Crystal; Functional; Remark; Result
Ag (111) coating on CaMoO₄ (001); r2SCAN+rVV10; this method failed a lab check: a work of adhesion's change between two substrates; "interfacial cleavage energy 0.50 J m-2; metal–substrate work of adhesion W_a (not exceeding 2σ_metal) 0.50 J m-2; θ_c 127 deg"
Mo₅Si₃ (110) with a MgB₂ (101̄0) overlayer; r2SCAN+rVV10; -; "work of separation (WoS) 4.76 J m-2; minimum atom–atom distance between film and substrate 2.05 Å; contact potential difference 0.24 eV"
AgGaS₂ (110) with an AgAlS₂ (110) overlayer, lattice match 3; r2SCAN+rVV10; -; "interfacial separation energy per unit area 0.68 J m-2; d_min across the interface 2.27 Å; interfacial dipole shift 0.07 eV"
Zn (0001) coating on TiO2-terminated BaTiO₃ (001); r2SCAN+rVV10; this method failed a lab check: a work of adhesion's change between two substrates; "interfacial cleavage energy 0.740 J m-2; metal–substrate work of adhesion W_a (not exceeding 2σ_metal) 0.741 J m-2"
PbO (100) with an Ag (100) overlayer; r2SCAN+rVV10; this method failed a lab check: work of separation; work of separation (WoS) 0.668 J m-2
P4/mmm PdHg(101) on Cmcm CaAg(010); r2SCAN+rVV10; -; "work of separation (WoS) 1.79 J m-2; minimum atom–atom distance between film and substrate 2.65 Å; contact potential difference 1.93 eV"
Ir (110) with a Cu (111) overlayer, lattice match 4; r2SCAN+rVV10; -; "work of separation (WoS) 4.17 J m-2; minimum atom–atom distance between film and substrate 2.40 Å; contact potential difference -0.167 eV"
CaZrO₃ (001) with a RbBr (110) overlayer; r2SCAN+rVV10; -; "work of separation (WoS) 0.428 J m-2; minimum atom–atom distance between film and substrate 2.75 Å; interface dipole potential step ΔV -1.01 eV"
Ta₃N₅ (001) with a PbTi₃O₇ (100) overlayer; r2SCAN+rVV10; -; "work of separation (WoS) 1.60 J m-2; minimum atom–atom distance between film and substrate 2.03 Å; interface dipole potential step ΔV -1.64 eV"
Ag₂BaSnSe₄ (001) with a RhSi (100) overlayer; r2SCAN+rVV10; this method failed a lab check: work of separation; work of separation (WoS) 0.95 J m-2
Fm-3m LaMg3(100) on Pm-3m YPd3(100); r2SCAN+rVV10; -; "work of separation (WoS) 3.29 J m-2; minimum atom–atom distance between film and substrate 2.49 Å; contact potential difference -1.54 eV"
Ba₂In₂O₅ (100) with a BiInO₃ (110) overlayer; r2SCAN+rVV10; -; "work of separation (WoS) 2.43 J m-2; minimum atom–atom distance between film and substrate 2.09 Å; interface dipole potential step ΔV 0.290 eV"
Cu₂CdSiSe₄ (010) with a PbS (100) overlayer; r2SCAN+rVV10; -; "work of separation (WoS) 0.33 J m-2; minimum atom–atom distance between film and substrate 3.19 Å; interface dipole potential step ΔV 0.12 eV"
Al (100) with a ZrB₁₂ (100) overlayer, lattice match 2; r2SCAN+rVV10; -; "work of separation (WoS) 3.02 J m-2; minimum atom–atom distance between film and substrate 2.14 Å; contact potential difference 0.337 eV"
R-3m PtCoO2(0001) on Pm-3m AuZn(110), fit 3; r2SCAN+rVV10; -; "work of separation (WoS) 4.51 J m-2; minimum atom–atom distance between film and substrate 2.47 Å; contact potential difference 0.228 eV"
Cu (110) with a NdGa₂ (101̄1) overlayer, lattice match 3; r2SCAN+rVV10; -; "work of separation (WoS) 2.47 J m-2; minimum atom–atom distance between film and substrate 2.32 Å; contact potential difference -0.614 eV"